{"compound": "BaTaAs2", "space_group": "No. 194", "method": "DFT (r2SCAN)", "computed VBM–CBM gap [eV]": 0.00}
{"compound": "NiMnV2O7", "space_group": "No. 5", "method": "r2SCAN+U", "modulus of rigidity [GPa]": 33.1, "modulus of elasticity [GPa]": 90.7, "Poisson's ratio σ": 0.37, "calculated density [g cm⁻³]": 4.05, "bulk modulus under hydrostatic loading [GPa]": 113, "elastic anisotropy index Aᵁ": 0.91}
{"compound": "S8O", "space_group": "No. 29", "method": "r2SCAN+rVV10", "formation energy from the elements [eV per atom]": -0.13}
{"compound": "C6H16Cl6N4O4Re", "space_group": "P-1", "method": "r2SCAN+rVV10", "C 2p orbital occupancy per atom": 2.5, "normalized first moment of the occupied C 2p projected density of states about the VBM [eV]": -6.03, "O 2p orbital occupancy per atom": 5.0, "normalized first moment of the occupied O 2p projected density of states about the VBM [eV]": -5.11, "Cl 3p orbital occupancy per atom": 5.5, "normalized first moment of the occupied Cl 3p projected density of states about the VBM [eV]": -2.64}
{"compound": "Ca6MgAl2", "space_group": "No. 71", "method": "DFT (r2SCAN)", "formation energy from the elements [eV per atom]": -0.13}
{"compound": "CaCoAs2O7", "space_group": "P21/c", "method": "r2SCAN+U and HSE06", "wavenumber ν̃ of the most intense IR line [cm-1]": 756, "band strength A of the most intense IR absorption [km/mol]": 879, "total infrared absorption intensity [km/mol]": 6283, "maximum polar-mode LO frequency ω_LO [cm-1]": 949}
{"compound": "Mg3ZnAl", "space_group": "No. 12", "method": "DFT (r2SCAN)", "L* (CIELAB colour)": 93, "redness (a*)": 0.00, "b* (CIELAB color)": -1, "colour coordinate C* (CIELAB)": 1}
{"compound": "Na3Sr2TaO6", "space_group": "No. 12", "method": "DFT (r2SCAN)", "centroid of the Na-projected phonon DOS [cm-1]": 191, "centroid of the Sr-projected phonon DOS [cm-1]": 158, "centroid of the Ta-projected phonon DOS [cm-1]": 171, "centroid of the O-projected phonon DOS [cm-1]": 397}
{"compound": "InIrO4", "space_group": "I41md", "method": "DFT (r2SCAN)", "⟨μ_spin(Ir)⟩ including induced moments [Bohr magnetons]": 1.32}
{"compound": "ordered MgSnAs1.5P0.5", "space_group": "No. 5", "system": "Sn-site vacancy", "method": "r2SCAN+rVV10 with HSE06 band edges", "remark": "further charges may be stable", "0–0 transition energy for electron capture starting from charge state +1 [eV]": 1.20, "relaxation energy for electron capture in charge state +1 [eV]": 0.40, "E_em (radiative e⁻ capture, initial charge +1) [eV]": 0.79, "full width at half maximum of the emission band at room temperature for electron capture at charge +1 [eV]": 0.35}
{"compound": "K3ZnF6", "space_group": "P-1", "method": "DFT (LDA)", "remark": "doubtful: it includes the strain energy of another functional's geometry", "formation energy from the elements [eV per atom]": -2.58}
{"compound": "BaLaS2F", "space_group": "P4/nmm", "method": "r2SCAN+rVV10", "V_zz(Ba) [×10²¹ V/m²]": 4.04, "EFG asymmetry parameter η at the Ba site": 0.00, "magnitude of C_Q(Ba) [MHz]": 23.0, "highest-frequency Ba NQR line [MHz]": 11.5, "V_zz(La) [×10²¹ V/m²]": -13.1, "EFG asymmetry parameter η at the La site": 0.00}